First-principles data

| formula | space group | method | remark | result |
|---|---|---|---|---|
| monoclinic Ag2CO3 | #11 | BEEF-vdW | - | unit cell volume 168.7 Å³; number of formula units Z 2 |
| monoclinic GeTa2O7 | #15 | r2SCAN+rVV10 | - | cell volume (40 atoms) 436.4 Å³; volume per atom 10.91 Å³ |
| hexagonal SnNaN | #186 | r²SCAN | - | unit cell volume (6 atoms) 104.6 Å³ |
| rhombohedral Sb2Te3 | #166 | LDA | - | volume of the unit cell (hexagonal axes, Z = 3) 464.6 Å³ |
| trigonal MoSeS | #164 | GFN1-xTB (tight binding) | doubtful: it relaxed to a cell whose proportions differ from the given one's by over 8% | unit cell volume 114.8 Å³; number of formula units Z 2; volume per atom 19.13 Å³ |
| tetragonal CdCu2Ge3S8 | #81 | r²SCAN | - | unit cell volume 297.4 Å³; number of formula units Z 1 |
| triclinic InAgTe4 | #2 | r²SCAN | - | unit cell volume 183.8 Å³; number of formula units Z 1 |
| trigonal AlGaPSb | #156 | PET-OMAD-S (machine-learned potential) | - | volume of the conventional unit cell (4 atoms) 97.59 Å³; volume per atom 24.40 Å³ |
| Cs3Li2InSn3 | Pnma | r²SCAN | - | unit cell volume (36 atoms) 1594 Å³ |
| trigonal In2Au3PdCa2 | #156 | PBEsol | - | unit cell volume (Z = 1) 169.2 Å³ |
| rhombohedral Sc4Zr5C6N2HF | #160 | r²SCAN | - | unit-cell volume (hexagonal axes, Z = 3) 702.2 Å³; volume per atom 12.32 Å³ |
| tetragonal V2HfN | #129 | vdW-DF-cx | - | conventional cell volume 101.3 Å³; number of atoms in the cell 8 |
| triclinic C32H26N2O4 | #2 | SevenNet-0+D3(BJ) (machine-learned potential) | doubtful: it relaxed to a cell whose proportions differ from the given one's by over 8% | volume of the unit cell 535.6 Å³; number of formula units Z 1 |
| monoclinic GaInMg4Sb2N8 | #6 | r²SCAN | - | volume of the unit cell (16 atoms) 214.1 Å³ |
| cubic Ga3ZnPt4Ge4 | #215 | r2SCAN+SOC | - | unit cell volume (Z = 1) 211.0 Å³ |
| tetragonal GeBiSbSe4 | #119 | r²SCAN | - | cell volume (Z = 2) 379.5 Å³ |
| orthorhombic Ti2SrSnO6 | #38 | PBEsol | - | cell volume V 242.5 Å³; number of formula units Z 2 |
| rhombohedral Sc4Sr3O9 | #146 | rigid-ion Morse (force field) | doubtful | cell volume (hexagonal axes, Z = 3) 669.6 Å³ |
| Cs2O8IBr | I-4m2 | HSE06 | - | unit cell volume (24 atoms) 535.2 Å³ |
| orthorhombic Mg4STeSe2 | #38 | PBEsol | - | cell volume V 429.6 Å³; number of atoms in the cell 16 |
| orthorhombic CoRhBaAs2 | #22 | LDA | - | unit cell volume (20 atoms) 388.1 Å³ |
| rhombohedral Pu3AgRb2O12 | #166 | r²SCAN | - | cell volume V (hexagonal axes) 936.9 Å³; number of atoms in the cell 54 |
| KLiSc2Te4 | Cmcm | r2SCAN+rVV10 | - | unit cell volume 919.7 Å³; number of formula units Z 4; volume per atom 28.74 Å³ |
| orthorhombic ScSmO3 | #62 | r²SCAN | - | unit cell volume (Z = 4) 253.6 Å³; volume per atom 12.68 Å³ |